Calculated properties

BaCaCoN2 (space group C2/m) | PBEsol | unit cell volume (Z = 4): 367.4 Å³
Ti4B3C (space group Pm-3m) | PBEsol | cell volume V: 87.26 Å³ | number of atoms in the cell: 8
lead sulfide (space group P63/mmc) | PET-OMAD-S (machine-learned potential) | unit cell volume: 125.6 Å³ | number of atoms in the cell: 4 | volume per atom: 31.39 Å³
RaHgSe2 (space group Amm2) | r2SCAN+rVV10 | unit cell volume (16 atoms): 526.6 Å³
GdCo2Be3 (space group P6/mmm) | r2SCAN | cell volume: 73.68 Å³ | number of formula units Z: 1
Na2Sn2Se3 (space group P21/c) | r2SCAN+rVV10 | volume of the unit cell (28 atoms): 758.8 Å³
Ba2SrSi6 (space group P-3m1) | PET-OMat-S (machine-learned potential) | unit-cell volume: 225.2 Å³ | number of formula units Z: 1
FeSi-type ruthenium monosilicide (space group P213) | r2SCAN | cell volume V: 104.6 Å³ | number of formula units Z: 4 | volume per atom: 13.07 Å³
Cd2SeTe (space group P3m1) | PBEsol | volume of the unit cell: 124.3 Å³ | number of formula units Z: 1
MgCdSSe (space group P4/mmm) | PET-MAD-S 1.6 (machine-learned potential) | unit cell volume: 82.38 Å³ | number of atoms in the cell: 4
ZrTa3Si2 (space group Fmm2) | r2SCAN | conventional cell volume (Z = 4): 401.2 Å³ | volume per atom: 16.72 Å³
C6H4F4Br2As2 (space group P-1) | LDA | cell volume V (18 atoms): 257.8 Å³
Ni8GeSi7 (space group Pm) | SevenNet-0 (machine-learned potential) | unit cell volume: 197.9 Å³ | number of formula units Z: 1
calcium dialuminate (space group C2/c) | r2SCAN0 | unit cell volume (48 atoms): 587.5 Å³
PtReN2 (space group P63/mmc) | PBEsol | cell volume V (Z = 2): 87.76 Å³
PbSiC2 (space group R3m) | PBE | unit cell volume (hexagonal axes): 172.5 Å³ | number of atoms in the cell: 12